crystal, symmetry, theory, result
CaSbN, "P2_1/m, #11", DFT-PBEsol, cell volume V (6 atoms) 120.9 Å³; volume per atom 20.15 Å³
YHfZn6, P-6m2, DFT-PBEsol, volume of the unit cell 131.6 Å³; number of atoms in the cell 8
Rb4Pa3US12, "Im-3m, #229", r2SCAN+rVV10, volume of the unit cell 1141 Å³; number of atoms in the cell 40
SrPdAuSiGe, "C2, #5", DFT-r2SCAN, conventional cell volume 198.1 Å³; number of formula units Z 2
Ac2MgVO6, "Pmna, #53", PBE+U, unit cell volume (20 atoms) 257.0 Å³
Bi12SiO20, I23, DFT-HSE06, conventional cell volume 1051 Å³; number of atoms in the cell 66; volume per atom 15.93 Å³
CsCl-type MgRh, "Pm-3m, #221", DFT-r2SCAN, unit cell volume 29.52 Å³; number of atoms in the cell 2
CoNiAl2, "P2_1, #4", EAM (force field), unit cell volume 93.68 Å³; number of formula units Z 2